First-principles data

Formula, Symmetry, Functional, Result
VMnB, "Pnma, orthorhombic", r²SCAN, volume of the unit cell 116.9 Å³; number of formula units Z 4
HgCd₂Te₃, "P3m1, trigonal", PET-OMat-S (machine-learned potential), unit cell volume (Z = 1) 219.5 Å³
Sc₂RuGa, "P4/mmm, tetragonal", r²SCAN, unit-cell volume (4 atoms) 69.32 Å³
antifluorite rubidium telluride, -, GGA-PBE, unit-cell volume 636.4 Å³; number of atoms in the cell 12
Ac₂MgO₄, "I4/mmm, tetragonal", r²SCAN, cell volume V 225.5 Å³; number of atoms in the cell 14; volume per atom 16.11 Å³
lithium tellurate (Li₂TeO₄), "Cmmm, orthorhombic", r²SCAN+rVV10, unit cell volume (14 atoms) 153.6 Å³
BaCaTi₂O₆, "P4/mmm, tetragonal", GGA-PBEsol, conventional cell volume 120.1 Å³; number of formula units Z 1
TaIr₅, "Cmmm, orthorhombic", MACE-MPA-0 (machine-learned potential), cell volume (12 atoms) 179.1 Å³
NiZrO₃, "R-3, rhombohedral", MACE-MPA-0 (machine-learned potential), "unit cell volume (hexagonal axes, Z = 6) 354.7 Å³"
LaNiH4, Cmcm, r²SCAN, conventional cell volume (Z = 4) 228.0 Å³
CaAgGe2, P21/m, DFT-LDA, cell volume (8 atoms) 160.6 Å³
NaLiZnS₂, "P3m1, trigonal", HSE, volume of the unit cell (Z = 1) 92.14 Å³; volume per atom 18.43 Å³
GeSiO₄, "P2₁/c, monoclinic", MACE-MPA-0+D3(BJ) (machine-learned potential), conventional cell volume 104.6 Å³; number of formula units Z 2; volume per atom 8.718 Å³
Mg₂Sc₂Cu, "I4/mmm, tetragonal", GGA-PBEsol, unit cell volume 202.4 Å³; number of formula units Z 2; volume per atom 20.24 Å³
GeSb2Se2Te2, R3m, rev-vdW-DF2, cell volume V (hexagonal axes) 598.1 Å³; number of atoms in the cell 21
PbSe, R-3, r²SCAN+rVV10, "unit cell volume (hexagonal axes, 36 atoms) 1131 Å³"